Compound	Space group	Theory	Remark	Total magnetic moment [μB per formula unit]
Fe2SBr2	Fmm2	r²SCAN	-	0.00
CsZr2N3	I4/mmm	r²SCAN	-	0.00
D03 Fe3Al	-	PBE	-	5.97
Ni2ZrSb	Fm-3m	r²SCAN	-	0.00
Ag5Ni3	Amm2	r²SCAN	another spin order may be lower	1.60
ZnV3O8	Iba2	r²SCAN	the magnetic order is undecided	1.00
TiMnFe2Ir2Al2	Fmm2	r²SCAN	doubtful: the cells may be in different spin or electronic states, so their differences needn't come from the stated change; another spin order may be lower	5.18
CeOBiS2	P4/nmm	MVS	-	0.77
Ag2CuPuO6	C2/m	r²SCAN+U	-	1.0
LaFe12Si6	R-3m	PBE	another spin order may be lower	19.61
FeCo2Ni2	C2/m	r²SCAN	another spin order may be lower	7.80
Ti2Zn2In	P4/m	r²SCAN+rVV10	-	0.00
Pb3Cu2O4	P4/mnc	r²SCAN+U	-	0.00
Y2OS2	P21/c	r²SCAN	-	0.00
monoclinic Nb12WO33	-	HSE06	-	0.00
Ba2AuScO4	P4/mmm	r²SCAN	-	0.00
L12 ZrAl3	-	r²SCAN	-	0.00
Y3ScO6	R-3	r²SCAN	-	0.00
BaSr(CO3)2	P21/m	r²SCAN	-	0.00
Sc5Bi4	I4/m	r²SCAN+rVV10	-	0.52
quadruple perovskite NaMn7O12	Im-3	r²SCAN+U	-	26.0
Ba3Y2OsO9	P-3m1	r²SCAN	-	2.00
Sc2Pt4Al3	Cmce	r²SCAN	-	0.00
CsNiC2N2Br	I4/mmm	PBEsol	other calculations of this phase find no net moment	1.00
Cd2Ga2Se5	R3m	r²SCAN+rVV10	-	0.00
CsSr4YAs4	P21/c	r²SCAN	-	0.00
K2AgAs3Se6	P21/c	r²SCAN+rVV10	-	0.00
LaFeTh2N5	I4/mcm	r²SCAN	-	0.00
Zr2TiN	Immm	r²SCAN	-	0.00
Mn6AlGaC2	Fm-3m	PBE	another spin order may be lower	7.83
CeCo2Si2	I4/mmm	PBE	-	0.00
HoTa2N4	Cmcm	r²SCAN	4f moments left out	0.00